DFT results

CaY4Bi4Te (I4/mmm); DFT-r2SCAN; total magnetic moment 0.00 μB/formula unit
Fe5O7 (Cm); r²SCAN+U; magnetic moment per formula unit 4.00 μB
Zn2ZrS4 (R-3m); r²SCAN+rVV10; net moment 0.00 μB/formula unit
half-Heusler MnPdSb; DFT-r2SCAN; total magnetic moment 4.21 μB per formula unit
VCu5 (Cmmm); HISS (remark: not the ground state; doubtful: the cell isn't fully relaxed); total magnetic moment 2.82 μB per formula unit
LaRhIn5 (P4/mmm); DFT-r2SCAN; net magnetic moment 0.00 μB/formula unit
K3Cr4F12 (Pm); r²SCAN+U; net moment 15.00 μB/formula unit
LaAg2Bi2 (P4/nmm); r²SCAN+rVV10; magnetic moment per formula unit 0.00 μB
Hf3Cr2InGa5 (Pmmn); DFT-PBE; net magnetic moment 0.40 μB per formula unit
ZrMnRh2 (P4/mmm); PBEsol+SOC; magnetic moment 0.00 μB per formula unit
HfNb3S6 (P6322); DFT-r2SCAN; magnetic moment 0.91 μB per formula unit
W3SiN5 (R3m); DFT-r2SCAN; total magnetic moment 0.00 μB/formula unit
Y3ThN4 (Cmmm); DFT-r2SCAN; total magnetic moment 0.00 μB per formula unit
Pt2CrTiO6 (P-1); r²SCAN+U; magnetic moment 0.01 μB/formula unit
ScMgMn2Ge2 (P4mm); DFT-r2SCAN; magnetic moment 0.00 μB/formula unit
Ag3InHfO5 (P-31m); DFT-r2SCAN; net moment 0.00 μB/formula unit
C32H22CuN8O4S4 (P1); r²SCAN+rVV10; total magnetic moment 1.00 μB/formula unit
Fe9ZnSi2 (I4/mmm); DFT-r2SCAN; net moment per formula unit 21.49 μB
ZrVN (P4/nmm); DFT-PBE; magnetic moment 0.00 μB per formula unit
LuMgGa (P-62m); DFT-r2SCAN; total magnetic moment per formula unit 0.00 μB
CuAuS (Cmme); DFT-HSE06; magnetic moment 0.00 μB/formula unit
TlBr (F-43m); r²SCAN+rVV10; net moment 0.00 μB/formula unit
Hf3MoN6 (Ibca); DFT-r2SCAN; total magnetic moment per formula unit 0.00 μB
U2ScNi9 (R3m); DFT-r2SCAN (remark: the magnetic order is undecided); magnetic moment 3.05 μB/formula unit
Ga3Si5P2 (Pmma); DFT-PBEsol; net moment per formula unit 0.00 μB
L12 MnNi3 (Pm-3m); DFT (LDA); total magnetic moment per formula unit 4.35 μB
CsNa5As2 (P-3m1); r²SCAN+rVV10; total magnetic moment 0.00 μB per formula unit
Ni2Ge3O8 (C2/m); DFT-PBEsol (remark: other calculations of this phase find no net moment); total spin moment 4.00 μB/formula unit
Tl2HfF6 (P-3m1); DFT-r2SCAN; total magnetic moment per formula unit 0.00 μB
RuCoPdNi (Pmmm); WC (remark: another spin order may be lower); magnetic moment per formula unit 3.67 μB
Mo2Co3Rh3 (Pm); DFT-HSE06 (remark: other calculations of this phase find no net moment); total magnetic moment 3.88 μB/formula unit
Ag16Cd7GaMoSi7Te8Se24 (Cm); r²SCAN+rVV10 (remark: the magnetic order is undecided); magnetic moment 0.00 μB per formula unit